We ran r2SCAN+rVV10 on CuNbO5C (P21) and found that its unit cell volume (Z = 2) is 221.8 Å³.
We ran DFT-PBEsol on BaSr3S4 (P4/mmm) and found that its volume of the unit cell is 225.5 Å³ and its number of formula units Z is 1.
When CeAg2CsCl6 (R3) is calculated with DFT-PBEsol, the cell volume (hexagonal axes) is 838.4 Å³ and the number of formula units Z is 3.
When InLuBaTe4 (Pnma) is calculated with r2SCAN+rVV10, the volume of the unit cell (28 atoms) is 934.6 Å³.
When La2ScNb (Pmm2) is calculated with PET-OMat-S (machine-learned potential), the cell volume is 108.6 Å³, the number of atoms in the cell is 4 and the volume per atom is 27.14 Å³.
We ran PET-MAD-S 1.6 (machine-learned potential) on low quartz (silica) and found that its volume of the conventional unit cell (Z = 3) is 113.9 Å³.
We ran rev-vdW-DF2 on ordered TiCl1.5Br1.5 (Amm2) and found that its unit cell volume (16 atoms) is 414.7 Å³.
When strontium metavanadate (SrV2O6) (C2/m) is calculated with DFT (LDA), the cell volume is 221.7 Å³ and the number of atoms in the cell is 18.
When PuPa3K4Te8 (R-3m) is calculated with r2SCAN+rVV10, the conventional cell volume (hexagonal axes, 48 atoms) is 1717 Å³.
We ran DFT-r2SCAN on HfPb2GeN4 (Cm) and found that its conventional cell volume is 261.2 Å³, its number of atoms in the cell is 16 and its volume per atom is 16.32 Å³.
We ran HISS on PtNi2Ge4 (R-3m) and found that its volume of the unit cell (hexagonal axes, 21 atoms) is 312.8 Å³.
When RuTa (Cmmm) is calculated with DFT-PBEsol, the cell volume (8 atoms) is 123.9 Å³.
We ran DFT-r2SCAN on TiNbSi (I4/mmm) and found that its unit cell volume is 188.9 Å³ and its number of atoms in the cell is 12.
We ran SCAN+rVV10 on Zn2HgCd3Te6 (P3m1) and found that its volume of the conventional unit cell is 385.6 Å³ and its number of atoms in the cell is 12.
When covellite copper monosulfide (P63/mmc) is calculated with DFT-HSE06, the volume of the conventional unit cell is 206.3 Å³ and the number of atoms in the cell is 12.
We ran PBE+U on iron(II) chromate (FeCrO4) (I41md) and found that its volume of the conventional unit cell (24 atoms) is 240.2 Å³ and its volume per atom is 10.01 Å³.
When AlNb3C2 (P63/mmc) is calculated with DFT-PBEsol, the unit cell volume is 158.1 Å³ and the number of atoms in the cell is 12.
We ran r2SCAN+rVV10 on hexagonal GaTe (P63/mmc) and found that its conventional cell volume is 243.4 Å³ and its number of formula units Z is 4.
When Ag2Cd3Pd4 (Immm) is calculated with DFT-PBEsol, the volume of the unit cell is 294.9 Å³, the number of formula units Z is 2 and the volume per atom is 16.38 Å³.
When ordered Ga0.5Al0.5As (P3m1) is calculated with DFT-r2SCAN, the unit cell volume is 365.3 Å³, the number of atoms in the cell is 16 and the volume per atom is 22.83 Å³.
When PbGeP2Se6 (P21) is calculated with DFT-r2SCAN, the volume of the unit cell is 536.8 Å³, the number of atoms in the cell is 20 and the volume per atom is 26.84 Å³.
We ran DFT-r2SCAN on WSi15C16 (I-43m) and found that its unit cell volume is 677.1 Å³, its number of atoms in the cell is 64 and its volume per atom is 10.58 Å³.
We ran PET-OMAD-S (machine-learned potential) on HfPd3 (Pm-3m) and found that its unit-cell volume (Z = 1) is 61.86 Å³.
We ran PET-MAD-S 1.6 (machine-learned potential) on Zr8Se3S (Imm2) and found that its unit cell volume is 520.0 Å³ and its number of formula units Z is 2.
We ran SCAN on cubic SrTiO3 (Pm-3m) and found that its cell volume V (5 atoms) is 59.64 Å³ and its volume per atom is 11.93 Å³.
When In2TeCl6 (Fm-3m) is calculated with r2SCAN+rVV10, the cell volume is 1000 Å³ and the number of formula units Z is 4.
When Ag2Pt2ScY (Pm) is calculated with PET-MAD-S 1.6 (machine-learned potential), the unit-cell volume (Z = 1) is 115.0 Å³ and the volume per atom is 19.17 Å³.
When ordered AlSe0.5S0.5 (P-6m2) is calculated with PET-OMat-S+D3(BJ) (machine-learned potential), the unit cell volume is 182.9 Å³ and the number of atoms in the cell is 8.
We ran rMS-RPBEl on In2Hf2C (R-3m) and found that its unit-cell volume (hexagonal axes) is 290.9 Å³ and its number of formula units Z is 3.
We ran PET-OMat-S (machine-learned potential) on Sn4Au2Ni (C2/m) and found that its cell volume (14 atoms) is 315.3 Å³.
When Al2Ga2PSb3 (Cm) is calculated with DFT-PBEsol, the unit cell volume is 424.4 Å³ and the number of formula units Z is 2.
We ran DFT-PBEsol on Ir2Rh3Sr2B4 (Fmmm) and found that its unit cell volume (Z = 4) is 621.3 Å³.